Computed values

When cubic S₃W (Pm-3m) is calculated with r2SCAN meta-GGA, the unit cell volume is 101.0 Å³, the number of atoms in the cell is 4 and the volume per atom is 25.25 Å³.

When rhombohedral BiSbSeTe₂ (R3m) is calculated with PBE+D3, the unit cell volume (hexagonal axes, 15 atoms) is 474.0 Å³ and the volume per atom is 31.60 Å³.

When WMo3S8 (Imm2) is calculated with PBE+D3(BJ), the unit cell volume is 415.3 Å³ and the number of formula units Z is 2.

We ran r2SCAN meta-GGA on monoclinic GeInN₃Zn (Cc) and found that its unit cell volume (Z = 4) is 303.6 Å³.

We ran r2SCAN+rVV10 on monoclinic CuMnP₂Zn (C2/m) and found that its unit cell volume (Z = 4) is 315.4 Å³ and its volume per atom is 15.77 Å³.

We ran r2SCAN meta-GGA on Zn3In2F8 (C2/m) and found that its unit cell volume is 452.1 Å³ and its number of formula units Z is 2.

We ran r2SCAN+rVV10 on C6H6AgClO4 (Cmcm) and found that its unit cell volume (Z = 4) is 706.3 Å³.

When tetragonal Br₃EuRb (I4/mcm) is calculated with r2SCAN+rVV10, the unit cell volume (Z = 4) is 755.6 Å³.

When WPd4 (R-3m) is calculated with r2SCAN-L, the unit cell volume (hexagonal axes) is 230.6 Å³ and the number of atoms in the cell is 15.

When Mg4ZnSe2Te3 (Cm) is calculated with r2SCAN meta-GGA, the unit cell volume is 592.2 Å³ and the number of formula units Z is 2.

We ran r2SCANh on chalcopyrite CuGaTe₂ and found that its unit cell volume (16 atoms) is 435.8 Å³ and its volume per atom is 27.24 Å³.

When rhombohedral AuGe₂PdZn₂ (R3m) is calculated with GGA-PBE, the unit cell volume (hexagonal axes, 18 atoms) is 339.7 Å³ and the volume per atom is 18.87 Å³.

We ran r2SCAN+U on MnNbO4 (P-1) and found that its unit cell volume is 133.1 Å³ and its number of atoms in the cell is 12.

We ran GFN1-xTB (tight binding) on monoclinic AlGa₃N₄ (Cm) and found that its unit cell volume is 410.1 Å³, its number of formula units Z is 4 and its volume per atom is 12.82 Å³.

We ran PET-OMat-S (machine-learned potential) on rhombohedral CdCrSe₂ (R3m) and found that its unit cell volume (hexagonal axes, 12 atoms) is 324.3 Å³.

When hexagonal CN₄Zr₂ (P6₃/mmc) is calculated with r2SCAN meta-GGA, the unit cell volume (14 atoms) is 176.0 Å³.

When monoclinic F₅K₂ (C2/m) is calculated with r2SCAN+rVV10, the unit cell volume is 226.7 Å³, the number of atoms in the cell is 14 and the volume per atom is 16.19 Å³.

When sinoite (N₂OSi₂) is calculated with r2SCAN, at 300 K with vibrations, the unit cell volume (Z = 4) is 239.2 Å³.

We ran PBEsol+SOC on Hf4C2GeZn (P-6m2) and found that its unit cell volume (Z = 1) is 125.6 Å³.

When AlBAs2 (Cm) is calculated with r2SCAN meta-GGA, the unit cell volume (Z = 8) is 583.4 Å³.

When hexagonal AlIrZr (P-62m) is calculated with r2SCAN meta-GGA, the unit cell volume is 156.1 Å³ and the number of atoms in the cell is 9.

When orthorhombic Ca₃Pt₂Zn (Pnma) is calculated with r2SCAN meta-GGA, the unit cell volume (24 atoms) is 572.2 Å³.

We ran MACE-MPA-0 (machine-learned potential) on Ga3PAsBi (Imm2) and found that its unit cell volume is 305.1 Å³, its number of formula units Z is 2 and its volume per atom is 25.43 Å³.

We ran r2SCAN meta-GGA on hexagonal AlMn₃Si₂Ti₃ (P-62m) and found that its unit cell volume is 132.0 Å³ and its number of atoms in the cell is 9.

We ran GGA-PBE on tetragonal Al₄CaPbSe₈ (P422) and found that its unit cell volume is 369.1 Å³ and its number of atoms in the cell is 14.

We ran r2SCAN meta-GGA on orthorhombic O₆Tl₂W (Pbca) and found that its unit cell volume is 954.7 Å³, its number of formula units Z is 8 and its volume per atom is 13.26 Å³.

We ran GGA-PBE on Mg2Zn3O5 (R3m) and found that its unit cell volume (hexagonal axes) is 369.5 Å³ and its number of formula units Z is 3.

When MgCu2GeSe4 (I-4) is calculated with PET-OMAD-S (machine-learned potential), the unit cell volume is 356.1 Å³ and the number of formula units Z is 2.

We ran PET-OMat-S (machine-learned potential) on trigonal Cl₆Cr₂In (P-31m) and found that its unit cell volume (Z = 1) is 246.1 Å³.

We ran PET-OMat-S (machine-learned potential) on tetragonal As₄CdCu₃Mg₂ (P-42m) and found that its unit cell volume (Z = 1) is 207.1 Å³.

We ran r2SCAN meta-GGA on hexagonal HfRhSi (P-62m) and found that its unit cell volume (Z = 3) is 140.1 Å³ and its volume per atom is 15.57 Å³.

When orthorhombic BaF₄H₂O₂Te (Pmn2₁) is calculated with SevenNet-0 (machine-learned potential), the unit cell volume is 282.4 Å³, the number of atoms in the cell is 20 and the volume per atom is 14.12 Å³.